Computed values

orthorhombic Al11La3 in Immm / r2SCAN, Reuss's bound at 300 K / Reuss bulk modulus at 300 K by r2SCAN: 69.5 GPa
niobium gallium carbide MAX phase in P63/mmc / r2SCAN, Reuss's bound at 300 K / Reuss bulk modulus at 300 K by r2SCAN: 180.5 GPa
orthorhombic Ni4Co2Si3 in Pnma / r2SCAN, Reuss's bound at 300 K / Reuss bulk modulus at 300 K by r2SCAN: 201.2 GPa
rhombohedral magnesium hexafluorosilicate in R-3 / r2SCAN, Reuss's bound at 300 K / Reuss bulk modulus at 300 K by r2SCAN: 24.8 GPa